Simulation summary

According to r²SCAN, K3Ce2NpN6 in C2/m has an electron density-of-states effective mass of 15 m_e, a N_C (300 K) of 1.5e+21 per cm³, an energy difference between the first and second conduction bands of 0.39 eV, a m_h of 2.2 m_e, a hole DOS effective mass of 4.8 m_e and an effective DOS N_v (T = 300 K) of 2.6e+20 per cm³.
According to r²SCAN, ordered Cs0.5Rb1.5ZnH4 in P-3m1 has a m_e* of 0.76 m_e.